First-principles data

Within r2SCAN meta-GGA, MgZn4S5 (Imm2) is found to have a unit-cell volume (60 atoms) of 1162 Å³.
Within r2SCAN+SOC, Mg3Ir2RhAl3 (P-62m) is found to have a unit-cell volume of 138.8 Å³ and a number of formula units Z of 1.
Co2GaGe (Fm-3m) was studied in rev-vdW-DF2, where its unit-cell volume (Z = 4) equals 192.2 Å³.
Within r2SCAN+rVV10, Ca3PbSe4 (Pmmm) is found to have a unit-cell volume of 213.9 Å³ and a number of atoms in the cell of 8.